Calculated properties

Formula; Space group; Case; Method; Remark; Result
IrNi₅CuAu; Immm; -; SOGGA; doubtful: it includes the strain energy of another functional's geometry; ΔE_f 0.09 eV per atom
ScCu₉Ga₂; R3̄m; -; r2SCAN; -; "reflectivity (450 nm) 63 %; reflectivity (550 nm) 66 %; reflectivity (633 nm) 69 %; reflectivity (650 nm) 69 %"
Sc3O2F5; Pnma; at 600 K; r2SCAN; -; "ω at 50% κ_ph accumulation 95 cm^-1; ω at 90% κ_ph accumulation 298 cm^-1"
Sc2CS; P-4m2; -; PBEsol; -; mean atomic volume 19.2 Å³ per atom
Mg₈AgAu₂; Immm; -; r2SCAN; -; "spectral position of the reflectivity minimum 650 nm; reflectance at the local minimum of the reflection spectrum 65 %"
melt-quenched amorphous O-Zr-Si (16.7 at.% Zr and 16.7 at.% Si, balance O); -; As_Si defect; HSE06; "this method failed its lab check; a learned potential made the glass"; "std. dev. of the +1/0 charge transition level (above VBM, over sites) 0.30 eV; std. dev. of the 0/-1 charge transition level (above VBM, over sites) 0.33 eV; std. dev. of the +1/-1 charge transition level (above VBM, over sites) 0.26 eV"
LaGaO₃; Imma; electron transport; HSE06 + SOC; -; "maximum PF/τ at 600 K with a Seebeck coefficient of at least 100 μV/K in magnitude 7.3 ×10¹⁰ W/(m K² s); maximum PF/τ at 900 K with a Seebeck coefficient of at least 100 μV/K in magnitude 14 ×10¹⁰ W/(m K² s)"
Na₆MnS₄; P6₃mc; -; r2SCAN; -; energy separation to the next valence band of the same spin 0.00 eV
RuTe₇S₄O₂₈; P1; -; r²SCAN+rVV10; -; mean atomic volume 14.1 Å³ per atom
Pb5ZrTi4O15; Cmm2; at 300 K; r2SCAN; -; "phonon thermal conductivity in the a direction inside one 100 nm grain 2.4 W m-1 K-1; grain-interior phonon thermal conductivity parallel to b at 100 nm grain size 2.3 W m-1 K-1; grain-interior phonon thermal conductivity parallel to c at 100 nm grain size 1.5 W m-1 K-1"
PN2H; P212121; (100) surface, ending in H (out of NH) over N, N (out of NH) and P, from the bulk band edges; HSE06; -; E_vac − E_VBM 5.46 eV
NaAuSn; Pnma; -; r2SCAN; -; "width of the hyperbolic frequency range 0.00 eV; mean ε2 over 800–2500 nm (interband only, no Drude term) 33"
Y₅BiSb₄; R3̄m; -; r²SCAN+rVV10; -; bulk modulus 65 GPa
La3Au4Sn2; C2/m; (010) surface, 7.0 Å film; HSE06; doubtful: it includes the strain energy of another functional's geometry; surface energy γ 1.11 J m⁻²
La₅RhGa₂; Pbam; -; r2SCAN; -; ΔE_f -0.59 eV per atom
Ba₃Al₄O₉; P1̄; holes; r²SCAN + SOC; The holes are so heavy that they may hop rather than move in bands, which the calculation assumes; "thermopower S with 1e+18 carriers/cm³ at 900 K 820 μV K⁻¹; thermopower S with 1e+19 carriers/cm³ at 900 K 621 μV K⁻¹; thermopower S with 1e+20 carriers/cm³ at 900 K 423 μV K⁻¹; thermopower S with 1e+21 carriers/cm³ at 900 K 228 μV K⁻¹"